{"compound": "Sc₃Al₂GaN₆", "space_group": "P3m1, no. 156", "method": "r²SCAN+D3(BJ)", "conventional cell volume (12 atoms) [Å³]": 148.7}
{"compound": "HoCr₄Al₈", "space_group": "I4/mmm, no. 139", "method": "GGA-PBE", "conventional cell volume (Z = 2) [Å³]": 401.7}
{"compound": "CoGe", "space_group": "P6/mmm", "method": "r²SCAN", "conventional cell volume (Z = 3) [Å³]": 80.76, "volume per atom [Å³]": 13.46}
{"compound": "SrTi(BO₃)₂", "space_group": "R3̄, no. 148", "method": "r²SCAN", "conventional cell volume (hexagonal axes) [Å³]": 338.1, "number of formula units Z": 3}
{"compound": "CsHfReN₄", "space_group": "P3̄, no. 147", "method": "r²SCAN+rVV10", "conventional cell volume [Å³]": 281.5, "number of atoms in the cell": 14}
{"compound": "Ge4S2SeTe", "space_group": "Pm", "method": "DFT-LDA", "conventional cell volume [Å³]": 171.2, "number of formula units Z": 1, "volume per atom [Å³]": 21.39}
{"compound": "ScTi₄N₄", "space_group": "I4/m, no. 87", "method": "r²SCAN", "conventional cell volume [Å³]": 196.6, "number of formula units Z": 2}
{"compound": "Sr₂HfPbO₆", "space_group": "P4/mmm, no. 123", "method": "SevenNet-0 (machine-learned potential)", "conventional cell volume [Å³]": 149.4, "number of formula units Z": 1}
{"compound": "Sc₈PTe₃Se₃", "space_group": "R3̄m, no. 166", "method": "r²SCAN", "conventional cell volume (hexagonal axes) [Å³]": 1061, "number of atoms in the cell": 45}
{"compound": "ordered SrTe₀.₂₅Se₀.₇₅", "space_group": "R3̄m, no. 166", "method": "r²SCAN", "conventional cell volume (hexagonal axes) [Å³]": 779.6, "number of atoms in the cell": 24, "volume per atom [Å³]": 32.48}
{"compound": "YAgSi", "space_group": "P6̄2m, no. 189", "method": "HSE", "conventional cell volume (9 atoms) [Å³]": 180.4}
{"compound": "anti-La2O3-type magnesium nitride", "method": "GGA-PBEsol", "conventional cell volume (Z = 1) [Å³]": 57.52, "volume per atom [Å³]": 11.50}
{"compound": "PtPd3P", "space_group": "C2/m", "method": "mBEEF", "conventional cell volume [Å³]": 295.0, "number of atoms in the cell": 20}
{"compound": "LiCoSi4", "space_group": "I4/mcm", "method": "r²SCAN", "conventional cell volume [Å³]": 302.4, "number of atoms in the cell": 24}
{"compound": "BeCd2Te3", "space_group": "P3m1", "method": "rev-vdW-DF2", "conventional cell volume (6 atoms) [Å³]": 185.5}
{"compound": "germanium nitride (Ge₃N₄)", "space_group": "I4̄3d, no. 220", "method": "DFT-LDA", "conventional cell volume [Å³]": 312.8, "number of atoms in the cell": 28}
{"compound": "In₄P₂NSb", "space_group": "R3m, no. 160", "method": "WC", "conventional cell volume (hexagonal axes) [Å³]": 607.2, "number of atoms in the cell": 24, "volume per atom [Å³]": 25.30}
{"compound": "W₂NbGe₂Si₄", "space_group": "Fmm2, no. 42", "method": "r²SCAN", "conventional cell volume [Å³]": 515.9, "number of atoms in the cell": 36}
{"compound": "NaMgCd6", "space_group": "P-6m2", "method": "r²SCAN", "conventional cell volume [Å³]": 172.2, "number of formula units Z": 1}
{"compound": "FrCsAgAlCl₆", "space_group": "F4̄3m, no. 216", "method": "r²SCAN", "conventional cell volume (Z = 4) [Å³]": 1085}
{"compound": "Cs₂MnMoF₆", "space_group": "P2/c, no. 13", "method": "r²SCAN+U", "conventional cell volume (Z = 2) [Å³]": 404.4}
{"compound": "Li₂ZnSiSe₂Te₂", "space_group": "C2, no. 5", "method": "GGA-PBEsol", "conventional cell volume (16 atoms) [Å³]": 397.8}
{"compound": "Fr₂NaInAs₂", "space_group": "Ibam, no. 72", "method": "r²SCAN+rVV10", "conventional cell volume [Å³]": 811.2, "number of atoms in the cell": 24}
{"compound": "KPS", "space_group": "P2₁/m, no. 11", "method": "r²SCAN", "conventional cell volume (6 atoms) [Å³]": 163.4}